When monoclinic SnSiO3 (space group P2/c) is calculated with PBEsol, the volume of the conventional unit cell is 881.7 Å³ and the number of atoms in the cell is 60.

When Co4Ni4AsP3 (space group I4mm) is calculated with r2SCAN, the volume of the conventional unit cell is 270.3 Å³ and the number of formula units Z is 2.

We ran HSE06 on orthorhombic Ba4In3Ga3Si2 (space group Imm2) and found that its volume of the conventional unit cell is 739.9 Å³, its number of formula units Z is 2 and its volume per atom is 30.83 Å³.

We ran PBE on cubic YbPt3 (space group Pm-3m) and found that its volume of the conventional unit cell is 69.12 Å³ and its number of formula units Z is 1.

When monoclinic Ag2Ga2S3O (space group C2) is calculated with SevenNet-l3i5 (machine-learned potential), the volume of the conventional unit cell is 318.2 Å³, the number of formula units Z is 2 and the volume per atom is 19.89 Å³.

When monoclinic C5Si7 (space group Cm) is calculated with PBE, the volume of the conventional unit cell (24 atoms) is 309.2 Å³.

When cubic Mo3Ir (space group Pm-3n) is calculated with PBE, the volume of the conventional unit cell is 123.9 Å³ and the number of atoms in the cell is 8.

When Mn4FeNi5 (space group P4/mmm) is calculated with PET-OMat-S (machine-learned potential), the volume of the conventional unit cell (10 atoms) is 120.9 Å³.

We ran HSE06+D3 on trigonal CaI2 (space group P-3m1) and found that its volume of the conventional unit cell (3 atoms) is 114.3 Å³.

When monoclinic C10H5Cl4NS2 (space group P21) is calculated with r2SCAN+rVV10, the volume of the conventional unit cell is 631.4 Å³ and the number of formula units Z is 2.

We ran PBE on rhombohedral MgSiN2 (space group R-3m) and found that its volume of the conventional unit cell (hexagonal axes) is 104.7 Å³ and its number of formula units Z is 3.

When tetragonal Ti11Ag6 (space group I4/mmm) is calculated with r2SCAN, the volume of the conventional unit cell is 582.8 Å³, the number of formula units Z is 2 and the volume per atom is 17.14 Å³.

When Cs2Cd2S3 (space group C2/m) is calculated with r2SCAN+rVV10, the volume of the conventional unit cell (Z = 2) is 432.0 Å³.

We ran LDA on tetragonal Cu2TlInSe4 (space group I-4) and found that its volume of the conventional unit cell is 379.8 Å³, its number of atoms in the cell is 16 and its volume per atom is 23.74 Å³.

We ran HSE12s on Cs2RbInF4 (space group P2/m) and found that its volume of the conventional unit cell is 197.4 Å³ and its number of formula units Z is 1.

We ran LDA on tetragonal TaW2 (space group I4/mmm) and found that its volume of the conventional unit cell is 95.37 Å³ and its number of formula units Z is 2.